According to r2SCAN+SOC, ceria (CeO2) (space group No. 225) has a cell volume (12 atoms) of 160.7 Å³.
At the PBE level, ordered Hf0.5Ti0.5O2 (space group No. 11) shows a unit-cell volume of 129.9 Å³ and a number of atoms in the cell of 12.